With r²SCAN+rVV10, we obtain for CaSn2Te3 (space group Immm) an electron density of states mass of 0.79 m_e, an effective density of conduction states at 300 K of 1.8e+19 per cm³, a distance to the next conduction band of 0.14 eV, a hole mass of 0.14 m_e, a hole density of states mass of 0.27 m_e and an effective density of valence states at 300 K of 3.5e+18 per cm³.

Calculations on Pt(HF2)F4 (space group C2/m) with r²SCAN+rVV10 yield an electron density of states mass of 36 m_e, an effective density of conduction states at 300 K of 5.4e+21 per cm³, a distance to the next conduction band of its spin of 1.90 eV, a hole mass of 7.8 m_e, a hole density of states mass of 6.5 m_e and an effective density of valence states at 300 K of 4.1e+20 per cm³.

With r²SCAN+rVV10, we obtain for Rb2AgYCl6 (space group P21/c) an electron density of states mass of 1.3 m_e, an effective density of conduction states at 300 K of 3.7e+19 per cm³, a distance to the next conduction band of 0.00 eV, a hole mass of 1.9 m_e, a hole density of states mass of 7.4 m_e and an effective density of valence states at 300 K of 5.1e+20 per cm³.

With r²SCAN+U, we obtain for Mn4O(PO4)2 (space group P21/c) an electron density of states mass of 0.49 m_e, an effective density of conduction states at 300 K of 8.6e+18 per cm³, a distance to the next conduction band of its spin of 0.93 eV, a hole mass of 5.4 m_e, a hole density of states mass of 6.3 m_e and an effective density of valence states at 300 K of 4e+20 per cm³.

Calculations on NaNpN2 (space group C2/m) with DFT (r2SCAN) yield an electron density of states mass of 15 m_e, an effective density of conduction states at 300 K of 1.5e+21 per cm³, a distance to the next conduction band of its spin of 0.24 eV, a hole mass of 18 m_e, a hole density of states mass of 18 m_e and an effective density of valence states at 300 K of 1.9e+21 per cm³.

With DFT (r2SCAN), we obtain for PbHg2TeO6 (space group R-3) an electron density of states mass of 0.50 m_e, an effective density of conduction states at 300 K of 8.7e+18 per cm³, a distance to the next conduction band of 1.59 eV, a hole mass of 1.5 m_e, a hole density of states mass of 3.5 m_e and an effective density of valence states at 300 K of 1.6e+20 per cm³.

With r²SCAN+rVV10, we obtain for Ca6ZrSe8 (space group Fm-3m) an electron density of states mass of 2.0 m_e, an effective density of conduction states at 300 K of 7.3e+19 per cm³, a distance to the next conduction band of 0.00 eV, a hole mass of 1.0 m_e, a hole density of states mass of 2.0 m_e and an effective density of valence states at 300 K of 7.1e+19 per cm³.

With DFT (r2SCAN), we obtain for Cs2Rb2PuO6 (space group C2/m) an electron density of states mass of 42 m_e, an effective density of conduction states at 300 K of 6.8e+21 per cm³, a distance to the next conduction band of 1.09 eV, a hole mass of 4.0 m_e, a hole density of states mass of 8.2 m_e and an effective density of valence states at 300 K of 5.9e+20 per cm³.

With r²SCAN+U, we obtain for PbFe3(P2O7)2 (space group P21/c) an electron density of states mass of 9.3 m_e, an effective density of conduction states at 300 K of 7.1e+20 per cm³, a distance to the next conduction band of its spin of 0.13 eV, a hole mass of 40 m_e, a hole density of states mass of 15 m_e and an effective density of valence states at 300 K of 1.4e+21 per cm³.

With DFT (r2SCAN), we obtain for RbVO2(SO4)·3H2O (space group P21) an electron density of states mass of 9.6 m_e, an effective density of conduction states at 300 K of 7.5e+20 per cm³, a distance to the next conduction band of 0.00 eV, a hole mass of 40 m_e, a hole density of states mass of 22 m_e and an effective density of valence states at 300 K of 2.5e+21 per cm³.

With r²SCAN+rVV10, we obtain for Na2(OH)F (space group P21/m) an electron density of states mass of 0.54 m_e, an effective density of conduction states at 300 K of 9.9e+18 per cm³, a distance to the next conduction band of 3.38 eV, a hole mass of 3.1 m_e, a hole density of states mass of 7.8 m_e and an effective density of valence states at 300 K of 5.5e+20 per cm³.

Calculations on Ba6N3HBr2 (space group P-3m1) with r²SCAN+rVV10 yield an electron density of states mass of 1.5 m_e, an effective density of conduction states at 300 K of 4.8e+19 per cm³, a distance to the next conduction band of 0.01 eV, a hole mass of 2.1 m_e, a hole density of states mass of 5.0 m_e and an effective density of valence states at 300 K of 2.8e+20 per cm³.

Calculations on CuCrF5 (space group C2/m) with r²SCAN+U yield an electron density of states mass of 12 m_e, an effective density of conduction states at 300 K of 1e+21 per cm³, a distance to the next conduction band of its spin of 1.73 eV, a hole mass of 8.2 m_e, a hole density of states mass of 12 m_e and an effective density of valence states at 300 K of 1.1e+21 per cm³.

Calculations on potassium hexafluorohafnate (space group Fm-3m) with DFT (r2SCAN) yield an electron density of states mass of 0.57 m_e, an effective density of conduction states at 300 K of 1.1e+19 per cm³, a distance to the next conduction band of 0.48 eV, a hole mass of 7.9 m_e, a hole density of states mass of 24 m_e and an effective density of valence states at 300 K of 2.9e+21 per cm³.

Calculations on In2GeIBrCl2 (space group I4mm) with r²SCAN+rVV10 yield an electron density of states mass of 0.89 m_e, an effective density of conduction states at 300 K of 2.1e+19 per cm³, a distance to the next conduction band of 0.00 eV, a hole mass of 0.19 m_e, a hole density of states mass of 0.38 m_e and an effective density of valence states at 300 K of 5.9e+18 per cm³.

With DFT (r2SCAN), we obtain for LaCu2O4 (space group C2/c) an electron density of states mass of 1.9 m_e, an effective density of conduction states at 300 K of 6.5e+19 per cm³, a distance to the next conduction band of its spin of 0.45 eV, a hole mass of 4.4 m_e, a hole density of states mass of 5.4 m_e and an effective density of valence states at 300 K of 3.1e+20 per cm³.

Calculations on CePdF6 (space group P-31c) with DFT (r2SCAN) yield an electron density of states mass of 46 m_e, an effective density of conduction states at 300 K of 7.9e+21 per cm³, a distance to the next conduction band of its spin of 0.00 eV, a hole mass of 13 m_e, a hole density of states mass of 14 m_e and an effective density of valence states at 300 K of 1.3e+21 per cm³.

With r²SCAN+rVV10, we obtain for BaLaAuSe3 (space group P21/m) an electron density of states mass of 0.56 m_e, an effective density of conduction states at 300 K of 1.1e+19 per cm³, a distance to the next conduction band of 0.10 eV, a hole mass of 1.0 m_e, a hole density of states mass of 2.8 m_e and an effective density of valence states at 300 K of 1.2e+20 per cm³.

Calculations on Cd2GeBr6 (space group P-31m) with r²SCAN+rVV10 yield an electron density of states mass of 0.41 m_e, an effective density of conduction states at 300 K of 6.6e+18 per cm³, a distance to the next conduction band of 0.67 eV, a hole mass of 1.2 m_e, a hole density of states mass of 1.2 m_e and an effective density of valence states at 300 K of 3.1e+19 per cm³.

With r²SCAN+rVV10, we obtain for EuGeS3 (space group P-1) an electron density of states mass of 1.6 m_e, an effective density of conduction states at 300 K of 5.3e+19 per cm³, a distance to the next conduction band of its spin of 0.00 eV, a distance to the conduction bottom of the other spin of 0.08 eV, a hole density of states mass of 15 m_e and an effective density of valence states at 300 K of 1.5e+21 per cm³.

Calculations on Ti2Rh2BiSb (space group Pm) with DFT (r2SCAN) yield an electron density of states mass of 1.5 m_e, an effective density of conduction states at 300 K of 4.4e+19 per cm³, a distance to the next conduction band of 0.01 eV, a hole mass of 0.93 m_e, a hole density of states mass of 2.4 m_e and an effective density of valence states at 300 K of 9.1e+19 per cm³.

With DFT (r2SCAN), we obtain for SrCe2Se2F4 (space group I4/mmm) an electron density of states mass of 3.5 m_e, an effective density of conduction states at 300 K of 1.7e+20 per cm³, a distance to the next conduction band of its spin of 0.01 eV, a hole mass of 6.0 m_e, a hole density of states mass of 5.7 m_e and an effective density of valence states at 300 K of 3.4e+20 per cm³.

With r²SCAN+rVV10, we obtain for C4H14Cl4CuN2 (space group P21/c) an electron density of states mass of 9.7 m_e, an effective density of conduction states at 300 K of 7.6e+20 per cm³, a distance to the next conduction band of its spin of 0.00 eV, a distance to the conduction bottom of the other spin of 3.76 eV, a hole mass of 4.9 m_e and a hole density of states mass of 8.2 m_e.

With r²SCAN+U+rVV10, we obtain for C12H18Dy2N2NiO20 (space group P-1) an electron density of states mass of 16 m_e, an effective density of conduction states at 300 K of 1.7e+21 per cm³, a distance to the next conduction band of its spin of 0.32 eV, a distance to the conduction bottom of the other spin of 0.00 eV, a hole mass of 11 m_e and a hole density of states mass of 7.1 m_e.